Simulation summary

Ni–W–B–P metallic glass (40 at.% Ni, 30 at.% W, 20 at.% B and 10 at.% P) by r2SCAN (remark: a learned potential made the glass; this method failed its lab check) → total thermal conductivity (300 K) 4.49 W m⁻¹ K⁻¹, electronic thermal conductivity at 300 K 3.96 W m⁻¹ K⁻¹, phonon thermal conductivity at 300 K 0.54 W m⁻¹ K⁻¹
Zr₀.₆₇Y₀.₃₃ metallic glass by r2SCAN (remark: a learned potential made the glass; some cells are partly ordered; this method failed its lab check) → total thermal conductivity (300 K) 4.45 W m⁻¹ K⁻¹, electronic thermal conductivity at 300 K 3.91 W m⁻¹ K⁻¹, phonon thermal conductivity at 300 K 0.54 W m⁻¹ K⁻¹